Calculated properties

| Formula | Space group | Case | Method | Remark | Result |
|---|---|---|---|---|---|
| Y2TiGaN | P4/mmm | - | r²SCAN | - | 4d-projected local density of states at the Fermi level per eV per yttrium atom 0.47; 3d-projected local density of states at the Fermi level per eV per titanium atom 0.58; 4s-projected local density of states at the Fermi level per eV per gallium atom 0.007; 4p-projected local density of states at the Fermi level per eV per gallium atom 0.11; 2p-projected local density of states at the Fermi level per eV per nitrogen atom 0.016 |
| orthorhombic Na2AgSb | Cmcm | holes | HSE06 with spin–orbit coupling | - | maximum power factor divided by relaxation time at 300 K with a Seebeck coefficient magnitude of at least 100 μV/K 6.3 ×10¹⁰ W/(m K² s) |
| γ-GeSe | - | CB electrons | HSE06 with spin–orbit coupling | - | S (600 K, doping 1e+18 cm⁻³) -131 μV K⁻¹; S (600 K, doping 1e+19 cm⁻³) -238 μV K⁻¹; S (600 K, doping 1e+20 cm⁻³) -215 μV K⁻¹; S (600 K, doping 1e+21 cm⁻³) -83 μV K⁻¹ |
| tetragonal MnPd14Au | P4/mmm | - | r²SCAN | - | theoretical band gap including spin-orbit coupling 0.00 eV |
| orthorhombic SrLaGa3O7 | Cmm2 | Zr on the La site, in the growth that favours it most | r²SCAN with HSE06 band edges | - | defect formation energy ΔH_D,q (q = +1, E_F = E_V) -2.02 eV; defect formation energy ΔH_D,q (q = -1, E_F = E_V) 6.58 eV |
| monoclinic CaCo4O8 | C2/m | - | HSE06 | - | maximum magnitude of the atomic-sphere moment μ(Co) 0.41 Bohr magnetons; maximum magnitude of the atomic-sphere moment μ(O) 0.38 Bohr magnetons |
| rhombohedral CaPd4AlSn2 | R-3m | - | r²SCAN | - | incompressibility 76 GPa |
| monoclinic CsCuCl3 | C2/m | - | r²SCAN+rVV10 | - | 300 K effective density of valence-band states N_V 3.5e+20 cm⁻³; energy offset ΔE to the next same-spin valence band 0.09 eV; energy separation between the spin-up and spin-down valence-band maxima 0.20 eV |
| Sb2S3 | C2/m | at 300 K | r²SCAN+rVV10 | - | median group velocity of heat-carrying phonons along the direction of lowest thermal conductivity 0.99 km s⁻¹; median τ_ph (heat carriers, lowest-κ direction) 22 ps |
| orthorhombic RhO(OH) | Pmn21 | - | r²SCAN with spin–orbit coupling | - | hole-band spin splitting 18 meV; conduction-band spin splitting 0.00 meV |
| glassy Al2O3-doped ZrO2 (11.7 mol% Al2O3) | - | - | r²SCAN+rVV10 | a learned potential made the glass | mass density 5.104 g cm⁻³; Young's modulus (Y) 149.744 GPa; cation coordination number (mean) 6.077; mean bond length ⟨d⟩ 2.076 Å; formation energy per atom -3.573 eV per atom |
| Pd7ZnBi2As2 | C2/m | - | r²SCAN | - | per-atom electron population of the occupied Bi(6p) states 3.0; E_F-referenced center of mass of the occupied Bi 6p partial DOS -3.07 eV; per-atom electron population of the occupied As(4s) states 1.7; E_F-referenced center of mass of the occupied As 4s partial DOS -11.38 eV; per-atom electron population of the occupied As(4p) states 3.4; E_F-referenced center of mass of the occupied As 4p partial DOS -3.77 eV |
| monoclinic BaTi2O5 | C2/m | (100) surface plane, terminated by O over TiO, from the bulk band edges | HSE06 | - | surface ionization potential 6.77 eV |
| tetragonal ZrPt2Si2 | I4/mmm | - | HSE06 | doubtful: it includes the strain energy of another functional's geometry | heat of formation -0.97 eV per atom |
| cubic CrSn4 | Im-3m | on the lattice of CrAl4 | GAM | without LO-TO splitting | ω_max(Γ) 461 cm^-1 |
| cubic Ba2LuAuO6 | Fm-3m | - | r²SCAN | - | energy above the ground-state hull 0.0 meV atom⁻¹; atomisation energy per atom 5.21 eV per atom; ρ 8.56 g cm⁻³; formation enthalpy with spin-orbit coupling -2.346 eV per atom |
| tetragonal Tl5Pb4 | I4/mmm | - | Eliashberg theory (on r²SCAN's linear response, with PBEsol's spin-orbit correction) | - | Sommerfeld coefficient γ (r2SCAN, SOC-corrected where applicable) 27.16 mJ/(mol K²); superconducting transition temperature from anisotropic Eliashberg theory in r2SCAN, including any correction for spin-orbit coupling 5.7 K; electron-phonon coupling constant 1.66; isotropic Eliashberg T_c (r2SCAN, SOC-corrected where applicable) 5.6 K; superconducting gap variation across the Fermi surface (r2SCAN, SOC-corrected where applicable) 19 %; intrinsic London penetration depth from r²SCAN, with any correction for spin-orbit coupling 64 nm |
| Sr6PoSe5 | C2/m | - | r²SCAN+rVV10 | - | minimum Sr–Se interatomic distance 3.06 Å; minimum Sr–Po interatomic distance 3.28 Å |
| trigonal BiAlTeO6 | P312 | - | r²SCAN | - | modulus of the aluminum nuclear quadrupole coupling e²Qq/h 1.73 MHz; highest Al NQR frequency 0.519 MHz; electric field gradient V_zz at Te 3.12 ×10²¹ V/m²; EFG asymmetry parameter η at the Te site 0.00; electric field gradient V_zz at O 10.1 ×10²¹ V/m²; EFG asymmetry parameter η at the O site 0.69 |
| GaAs | - | +4.5% shear strain between [001] and [110] | PET-OMAD-S (machine-learned potential) | - | minimum optical phonon frequency ω_min at the Γ point (imaginary modes negative) 249.4 cm^-1 |
| Hf2N2S (01-11) (P-3m1) grown on Ba2PdF6 (111) (Cmce) | - | - | r²SCAN+rVV10 | - | work of separation W_sep 0.61 J/m2; minimum distance across the interface d_min 2.01 Å; interfacial dipole energy 1.64 eV |
| hexagonal CeNiAl | P-62m | - | r²SCAN | - | CIELAB lightness 77; CIELAB red-green coordinate a* 1; b* (CIELAB color) -4; C* (CIELAB color) 5 |
| glassy ZrO2/Al2O3-doped HfO2 (11.5 mol% ZrO2 and 4.7 mol% Al2O3) | - | - | r²SCAN with HSE06's shift | a learned potential made the glass | theoretical E_g (Tauc) 5.411 eV; refractive index at 633 nm 2.072 |
| monoclinic Ti4Ta2In | C2/m | - | r²SCAN | - | ħω_p 2.75 eV; rms Fermi velocity ⟨v_F²⟩^(1/2) 2.36 ×10⁵ m/s; product of electrical resistivity ρ and carrier mean free path λ 16.9 ×10⁻¹⁶ Ω m²; min. plasma freq. 1.99 eV; maximum plasma frequency 3.30 eV; ρλ product along the best axis 12.8 ×10⁻¹⁶ Ω m² |
| rhombohedral HfNbCu2 | R3m | - | r²SCAN | - | magnetic moment 0.00 μB per atom |
| Ta2NbW3Mo6 | Immm | (011) surface, ending in Nb over Mo and, on the other side, ending in Mo over W, Mo, Ta, Mo, W, Mo and Ta | r²SCAN | - | mean surface excess energy per unit area 3.53 J/m2; average of the principal surface stresses (mean of both faces, tension positive) 2.9 N/m |
| orthorhombic Ca2SiSe4 | Pnma | - | r²SCAN+rVV10 | - | elastic constant C44 20.1 GPa; elastic constant C55 19.4 GPa; elastic constant C66 14.4 GPa |
| triclinic PdO2F5 | P1 | at 1 GPa | r²SCAN+D3(BJ) | doubtful: two programs disagree under rev-vdW-DF2 | shortest bond length from O to its first coordination sphere 1.165 Å; longest O–neighbour distance in the first coordination sphere 1.165 Å |
| Cd3TeSe2 | Fdd2 | - | r²SCAN+rVV10 | - | avg. on-site spring constant k of Cd 84 N/m; avg. on-site spring constant k of Te 112 N/m; avg. on-site spring constant k of Se 114 N/m |
| orthorhombic Cu2NpRuO8 | Cmmm | - | r²SCAN+U | - | modulus of the ruthenium nuclear quadrupole coupling e²Qq/h 21.0 MHz; highest Ru NQR frequency 6.30 MHz |
| tetragonal FeTiSbO6 | P42nm | - | r²SCAN+U | - | ratio of bulk to shear moduli (K/G) 1.99; longitudinal sound velocity 8.12 km s⁻¹; shear-wave speed c_s 4.46 km s⁻¹; v_m 4.97 km s⁻¹; T_D 667 K; minimum lattice contribution to the thermal conductivity 1.9 W/(m·K) |
| monolayer MoSe2 stacked on monolayer BiBrTe | - | - | HSE06 with r²SCAN's spin-orbit shift | - | theoretical band gap E_g of BiBrTe 1.41 eV; theoretical band gap E_g of MoSe2 1.79 eV |